First-principles data

Calculations on MoSeTe [P63mc] with rev-vdW-DF2 yield a unit-cell volume of 136.6 Å³, a number of formula units Z of 2 and a volume per atom of 22.77 Å³.
With PBE+U, we obtain for OsNi2GaO6 [P21/c] a unit-cell volume (Z = 2) of 205.8 Å³.
Calculations on Sr3CaSiGeO8 [C2] with PBEsol yield a unit cell volume of 416.3 Å³, a number of formula units Z of 2 and a volume per atom of 14.87 Å³.
With SevenNet-l3i5 (machine-learned potential), we obtain for SbF3 [Fm-3m] a unit-cell volume of 184.4 Å³ and a number of atoms in the cell of 16.
Calculations on SrH2SeS [P3m1] with rev-vdW-DF2 yield a volume of the unit cell (5 atoms) of 116.0 Å³.
With MS1, we obtain for Ca2SnGeSe4 [P2/m] a volume of the unit cell of 210.1 Å³ and a number of atoms in the cell of 8.
Calculations on AuCrTe2 [R-3m] with PBEsol yield a cell volume V (hexagonal axes, Z = 3) of 322.3 Å³.
With r2SCAN+rVV10, we obtain for Tl3NpSn2S6 [C2/m] a volume of the conventional unit cell of 625.2 Å³ and a number of atoms in the cell of 24.